Calculated properties

formula  space group  theory  RPA formation energy of the compound per Sn atom [eV]
Sc₂Sn  #194  derived from the RPA on formation and cohesion (on r²SCAN's orbitals)  -1.63